Computed values

SevenNet-l3i5 (machine-learned potential) predicts that orthorhombic FePt (space group Fddd) has a volume of the conventional unit cell (16 atoms) of 219.3 Å³ and a volume per atom of 13.70 Å³.
r²SCAN+rVV10 gives monoclinic EuLu2Te4 (space group P2/m) a unit cell volume (7 atoms) of 238.0 Å³.
DFT-r2SCAN predicts that tetragonal Ti3Mo2Al (space group P4/mmm) has a unit-cell volume of 96.04 Å³ and a number of formula units Z of 1.
SevenNet-0 (machine-learned potential) predicts that CoSi2 (space group I4/mcm) has a unit-cell volume of 147.5 Å³ and a number of formula units Z of 4.
DFT-r2SCAN predicts that orthorhombic Ba2AlSi (space group Amm2) has a unit cell volume of 278.2 Å³ and a number of atoms in the cell of 8.
DFT-r2SCAN predicts that tetragonal Mo2SnB2 (space group I-4m2) has a unit cell volume of 266.4 Å³ and a number of formula units Z of 4.
DFT-r2SCAN predicts that hexagonal PdTe has a unit cell volume of 87.04 Å³ and a number of formula units Z of 2.
PET-MAD-S 1.6 (machine-learned potential) predicts that tetragonal Pb2SnNb3O9 (space group P4/mmm) has a unit cell volume (Z = 1) of 198.6 Å³ and a volume per atom of 13.24 Å³.
DFT-HSE06 gives orthorhombic Sr2Mg4Bi3Sb (space group Amm2) a volume of the conventional unit cell of 611.5 Å³ and a number of formula units Z of 2.
DFT-r2SCAN predicts that orthorhombic CdHg4S5 (space group Imm2) has a volume of the conventional unit cell (20 atoms) of 518.1 Å³ and a volume per atom of 25.91 Å³.
r²SCAN+rVV10 gives COTe (space group R3m) a unit cell volume (hexagonal axes) of 236.9 Å³ and a number of formula units Z of 3.
DFT-PBEsol predicts that TiOsFeAl (space group F-43m) has a cell volume (16 atoms) of 209.5 Å³.
DFT-HSE06 gives Au2Cu2SnSb (space group I4mm) a volume of the conventional unit cell (Z = 2) of 222.3 Å³.
DFT-r2SCAN predicts that hexagonal InYGa (space group P-62m) has a cell volume (9 atoms) of 206.3 Å³.
DFT-r2SCAN predicts that GaAlAsBi (space group P3m1) has a cell volume V of 108.4 Å³ and a number of atoms in the cell of 4.
MACE-MPA-0 (machine-learned potential) gives tetragonal EuLa2O4I (space group P4/mmm) a unit cell volume (8 atoms) of 162.1 Å³.
revPBE predicts that hcp Y (space group P6_3/mmc) has a unit cell volume (2 atoms) of 67.17 Å³.
PET-OMAD-S (machine-learned potential) gives trigonal PtCuAl2 (space group P-3m1) a unit cell volume of 63.78 Å³ and a number of formula units Z of 1.
rSCAN predicts that cubic HgTe (space group F-43m) has a volume of the unit cell (Z = 4) of 285.6 Å³.
DFT-r2SCAN predicts that Hf2CoCuSn2 (space group P-42c) has a unit-cell volume of 456.0 Å³ and a number of atoms in the cell of 24.
GFN1-xTB (tight binding) predicts that tetragonal B3N2P (space group I-4m2) has a cell volume V (12 atoms) of 93.57 Å³ and a volume per atom of 7.797 Å³.
mBEEF predicts that ScRhZnCd3 (space group R3m) has a cell volume V (hexagonal axes) of 325.4 Å³, a number of formula units Z of 3 and a volume per atom of 18.08 Å³.
DFT-r2SCAN gives Sr3Ag2O4Cl2 (space group I4/mmm) a volume of the unit cell (22 atoms) of 385.7 Å³.
DFT-PBEsol predicts that Cu has a conventional cell volume of 45.46 Å³ and a number of atoms in the cell of 4.